Task: estimate the PBEsol result for La5AgS8 [I-4, no. 82].
Answer: unit cell volume 631.9 Å³, number of formula units Z 2 and volume per atom 22.57 Å³

Q: What does MS-PBEl give for In4N3Sb [Pmm2, no. 25]?
A: The unit cell volume (8 atoms) is 155.2 Å³ and the volume per atom is 19.40 Å³.

Task: estimate the HSE03 result for Ba2Y2AsP [Imma, no. 74].
Answer: unit cell volume 877.5 Å³ and number of formula units Z 4

Q: What does PBE give for NaFePO4 [Cmcm]?
A: The unit cell volume (28 atoms) is 323.1 Å³ and the volume per atom is 11.54 Å³.

Task: estimate the r2SCAN+rVV10 result for AgCuSF6 [P1, no. 1].
Answer: unit cell volume (Z = 8) 949.0 Å³

Task: estimate the PBEsol result for Ta2VGeSi5 [C2].
Answer: unit cell volume (18 atoms) 252.0 Å³ and volume per atom 14.00 Å³

Task: estimate the MACE-MPA-0 (machine-learned potential) result for CaMgSeS [Amm2, no. 38].
Answer: unit cell volume 391.3 Å³ and number of formula units Z 4

Q: What does r2SCAN+rVV10 give for YThAs2 [I41/amd, no. 141]?
A: The unit cell volume is 412.8 Å³ and the number of atoms in the cell is 16.

Q: What does PET-OMAD-S (machine-learned potential) give for MgCd5S3Se3 [P3m1, no. 156]?
A: The unit cell volume (12 atoms) is 312.7 Å³.

Task: estimate the PBEsol result for V3Ru [Pm-3n].
Answer: unit cell volume (Z = 2) 104.8 Å³ and volume per atom 13.11 Å³

Task: estimate the r2SCAN result for BiTlF6 [R-3].
Answer: unit cell volume (hexagonal axes) 408.8 Å³ and number of atoms in the cell 24

Task: estimate the MACE-MPA-0 (machine-learned potential) result for NaO2 [Pa-3].
Answer: unit cell volume (Z = 4) 165.6 Å³

Q: What does r2SCAN give for Zr4FeAu [P4/mcc, no. 124]?
A: The unit cell volume (12 atoms) is 242.4 Å³.

Task: estimate the r2SCAN+rVV10 result for NaCl-type NdSe.
Answer: unit cell volume (Z = 4) 210.2 Å³

Q: What does rev-vdW-DF2 give for AgPt [P4/mmm, no. 123]?
A: The unit cell volume (Z = 1) is 32.83 Å³.

Q: What does r2SCAN give for Zr2Ir12Si7 [P-3, no. 147]?
A: The unit cell volume is 307.9 Å³, the number of atoms in the cell is 21 and the volume per atom is 14.66 Å³.

Q: What does PBEsol give for LaScPd2Ga2 [P-3m1, no. 164]?
A: The unit cell volume is 116.2 Å³ and the number of atoms in the cell is 6.

Q: What does PBE0 give for In4GaAs5 [I-4, no. 82]?
A: The unit cell volume (20 atoms) is 542.7 Å³ and the volume per atom is 27.13 Å³.

Task: estimate the MS2 result for Na3Cl2F [I4/mmm, no. 139].
Answer: unit cell volume (Z = 2) 230.6 Å³ and volume per atom 19.22 Å³

Task: estimate the PBE result for Sr2MgReO6 [C2/m].
Answer: unit cell volume (Z = 2) 251.8 Å³

Q: What does TM give for GaVO4 [Cmcm]?
A: The unit cell volume is 275.6 Å³, the number of formula units Z is 4 and the volume per atom is 11.48 Å³.

Task: estimate the MACE-MPA-0 (machine-learned potential) result for CuAu5In2 [Pmm2].
Answer: unit cell volume 146.4 Å³ and number of formula units Z 1

Q: What does PBEsol give for CsRbVF2Br4 [I-4m2, no. 119]?
A: The unit cell volume (Z = 2) is 548.4 Å³.

Task: estimate the PBE result for delta-Ni2Al3.
Answer: unit cell volume 69.43 Å³ and number of formula units Z 1